Simulation summary

BeTe (beryllium telluride) (P63mc, no. 186)
functional: HSE06 hybrid DFT
calculated band-gap energy: 2.88 eV
lab value: BeTe (F-43m): band gap 2.8 eV (indirect)